Computed values

trigonal TaPt3S4Se4 (space group P3m1, #156), point defect Te_{S} (site 4 of 4), substituted fraction x = 1/12
functional: HSE12s
electronic DOS in a window of about ±0.4 eV centered on the Fermi energy: 0.157 states/eV per atom

tetragonal CaAuAl6 (space group P4/mmm, #123)
functional: r2SCAN meta-GGA
modulus of elasticity in shear: 46.4 GPa
modulus of elasticity in tension: 117 GPa
ν: 0.26
ρ: 4.19 g cm⁻³
B: 79.8 GPa
elastic anisotropy index Aᵁ: 0.31

monoclinic La4Ru4AlGa (space group C2, #5), +2.4% biaxial strain parallel to (100)
functional: DFT (PBEsol)
electronic DOS in a window of about ±0.2 eV centered on the Fermi energy: 0.569 states/eV per atom
elastic strain energy: 6.710 meV/atom
average in-plane stress (σxx + σyy)/2 (tensile > 0): 2.208 GPa

rhombohedral Cd4STe3 (space group R3m, #160)
functional: r2SCAN meta-GGA
bulk modulus B0: 44 GPa